crystal, symmetry, method, unit cell volume (13 atoms) [Å³], volume per atom [Å³]
Ra2AcAgCu2O7, "Pmmm, no. 47", r2SCAN, 197.3, 15.18